Calculated properties

orthorhombic WO3 (Imm2) | DFT (r2SCAN) | net moment m per formula unit: 0.00 μB